Simulation summary

Formula & Space group & System & Method & Remark & Result \\
\hline
ordered GaTe₀.₇₅Se₀.₂₅ & #156 & - & optPBE-vdW & - & lowest optical phonon at the zone centre (negative if imaginary) 13.19 cm⁻¹ \\
RuTa2O7F & Cmmm & - & r²SCAN & - & mean Bader charge (Ru) 2.23 e; mean Bader charge (Ta) 3.10 e; mean Bader charge (O) -1.10 e; mean Bader charge (F) -0.74 e \\
Nb₂Br₈Cl & #2 & - & r2SCAN+rVV10 & - & hole mass (at 2° from [1−11]) 0.57 m_e; hole mass (at 6° from [1−1−1]) 11 m_e \\
Y4TeS2 & R-3m & - & r2SCAN+rVV10 & - & electrons per atom (filled shells, Y 4d) 2.1; band centre from the Fermi level (filled shells, Y 4d) -2.82 eV; electrons per atom (filled shells, Te 5s) 1.6; band centre from the Fermi level (filled shells, Te 5s) -12.63 eV; electrons per atom (filled shells, Te 5p) 4.6; band centre from the Fermi level (filled shells, Te 5p) -4.23 eV \\
OsHCl₆ & #2 & - & r2SCAN+rVV10 & - & energy of formation -0.64 eV per atom \\
InGaPSb & Pmm2 & +3% uniaxial strain along [100] & vdW-DF2 & - & volume 31.0 Å³ per atom \\
Bi₂TiO₅ & #36 & - & r²SCAN & - & largest shear thickness coupling k2 5.1 %; largest clamped film e31f 1.64 C/m²; largest harvesting figure 6.6 GPa \\
Co3Ir & Imm2 & - & r²SCAN & - & mean Bader charge (Co) 0.22 e; mean Bader charge (Ir) -0.66 e \\
NASICON-type AgZr₂(PO₄)₃ & - & - & r²SCAN & - & mean phonon frequency (Ag) 48 cm-1; mean phonon frequency (Zr) 232 cm-1; mean phonon frequency (P) 652 cm-1; mean phonon frequency (O) 495 cm-1 \\
Cs₂LiBiBr₆ & #225 & - & HSE & - & calculated band gap 3.74 eV \\
DyY2Ni & Pnma & - & r²SCAN & 4f levels left out & calculated band gap 0.00 eV \\
PdAgZn₂ & #123 & - & r²SCAN & - & field gradient Vzz (Pd) 2.06 ×10²¹ V/m²; field gradient's asymmetry (Pd) 0.00; quadrupole coupling size (Pd) 32.9 MHz; highest NQR line (Pd) 9.87 MHz; field gradient Vzz (Ag) -0.79 ×10²¹ V/m²; field gradient's asymmetry (Ag) 0.00 \\
C40H28O2P2 & P-1 & - & r2SCAN+rVV10 & - & electron density of states mass 6.4 m_e; effective density of conduction states at 300 K 4.1e+20 per cm³; distance to the next conduction band 0.80 eV; hole mass 16 m_e; hole density of states mass 9.8 m_e; effective density of valence states at 300 K 7.7e+20 per cm³ \\
WSeS & #164 & T = 600 K & r2SCAN+rVV10 & - & lattice thermal conductivity 26 W/(m K); isotopically pure lattice thermal conductivity 27 W/(m K); lattice thermal conductivity in 100 nm grains 13 W/(m K); lattice thermal diffusivity 13 mm²/s; isochoric heat capacity 2.07 MJ/(m³ K); heat capacity weighted anharmonic linewidth percent of frequency 0.42 \\
Mg₆In₅Sn & #65 & - & r²SCAN & - & resistivity times mean free path along worst axis 11.0 ×10⁻¹⁶ Ω m² \\
Pm-3m YZn(100) on R-3m LiCoO2(10-14) & - & - & r2SCAN+rVV10 with HSE06 band edges & this method failed a lab check: a barrier's change between two metals on one substrate & electron barrier 1.43 eV; hole barrier 2.82 eV \\
PtCu2Au & Pmmm & - & r²SCAN & - & interband ε2 (3 eV) 10; interband ε2 (5 eV) 5.9 \\
C₂₂H₃₆MnN₆O₁₂ & #2 & - & r2SCAN+rVV10 & - & field gradient Vzz (Mn) 5.41 ×10²¹ V/m²; field gradient's asymmetry (Mn) 0.85; quadrupole coupling size (Mn) 43.2 MHz; highest NQR line (Mn) 11.7 MHz \\
TiPtIn2 & Cmcm & - & r²SCAN & - & resistivity times mean free path along worst axis 50.8 ×10⁻¹⁶ Ω m² \\
Ti₃Se₄ & #176 & - & r²SCAN & - & elastic constant (C11) 99.5 GPa; elastic constant (C12) 32.6 GPa; elastic constant (C13) 33.6 GPa; elastic constant (C33) 110 GPa; elastic constant (C44) 53.9 GPa \\
Ti₂CoPt & #123 & - & r²SCAN & - & absorption of a small sphere in water (400 to 700 nm) 13 μm²/μm³; absorption of a small sphere in water (700 to 1350 nm) 4.6 μm²/μm³ \\
Sr2ZnZrS5 & Cmc21 & at 300 K & r²SCAN & - & median speed (heat carriers along the worst direction) 2.1 km/s; median lifetime (heat carriers along the worst direction) 16 ps \\
(H₃O)₂KAlF₆ & #205 & - & r²SCAN & - & quadrupole coupling size (Al) 0.449 MHz; highest NQR line (Al) 0.135 MHz; field gradient Vzz (O) -12.9 ×10²¹ V/m²; field gradient's asymmetry (O) 0.00; quadrupole coupling size (O) 8.00 MHz; highest NQR line (O) 2.40 MHz \\
In2Ti2O7 & C2/m & N on O's site, site 4i at 0.43 0 0.73 & r2SCAN with HSE06 band edges & - & unpaired electrons (charge +3) 2; unpaired electrons (charge +2) 1; unpaired electrons (charge +1) 0.00; unpaired electrons (charge 0) 1; unpaired electrons (charge -1) 0.00 \\